DFT results

Task: estimate the DFT (r2SCAN) result for Na4ZnO3 [Cc].
Answer: unit cell volume (Z = 4) 469.4 Å³ and volume per atom 14.67 Å³

Q: What does DFT (r2SCAN) give for Y3IrO7 [Cmcm, no. 63]?
A: The unit cell volume (Z = 4) is 569.4 Å³ and the volume per atom is 12.94 Å³.

Q: What does DFT-PBEsol give for Mg2ZnO3 [Immm, no. 71]?
A: The unit cell volume (12 atoms) is 113.7 Å³.

Task: estimate the PET-OMAD-S+D3(BJ) (machine-learned potential) result for GaAsS4 [I-4, no. 82] (remark: doubtful: it relaxed to a cell whose proportions differ from the given one's by over 8%).
Answer: unit cell volume (Z = 2) 253.2 Å³

Task: estimate the DFT (r2SCAN) result for TiPd2Zn [I4/mmm, no. 139].
Answer: unit cell volume (8 atoms) 116.3 Å³

Task: estimate the r2SCAN+rVV10 result for FeWCl7 [Ama2, no. 40].
Answer: unit cell volume (36 atoms) 938.5 Å³

Q: What does DFT-PBE give for CsCu2NbSe4 [Ama2, no. 40]?
A: The unit cell volume is 939.5 Å³ and the number of atoms in the cell is 32.

Q: What does optB88-vdW give for TaNb2W3 [P4/mmm, no. 123]?
A: The unit cell volume (Z = 1) is 101.8 Å³.

Q: What does DFT (r2SCAN) give for La3Ir2In4 [P-6, no. 174]?
A: The unit cell volume (Z = 1) is 224.7 Å³ and the volume per atom is 24.97 Å³.

Task: estimate the DFT (r2SCAN) result for Hf3ZrZn2 [P4/mmm, no. 123].
Answer: unit cell volume 117.1 Å³ and number of formula units Z 1

Task: estimate the r2SCAN+rVV10 result for Li3ScBi2 [Ibam, no. 72].
Answer: unit cell volume (Z = 4) 619.7 Å³ and volume per atom 25.82 Å³

Q: What does PET-OMat-S (machine-learned potential) give for Hf4CSb4 [I4/mmm, no. 139]?
A: The unit cell volume is 552.3 Å³ and the number of formula units Z is 2.